Computed values

r²SCAN gives AgBiMoO5 (C2/c) a VB1–VB2 splitting of 1.23 eV.